First-principles data

ordered Mg0.5Zn0.5Se0.5Te0.5 [#160], V_Zn^{0} center, 28-atom simulation cell, with respect to the elemental phases; DFT-PBEsol; E_f 2.51 eV